DFT results

We ran PBEsol on zinc-blende AgI and found that its unit cell volume (8 atoms) is 268.3 Å³.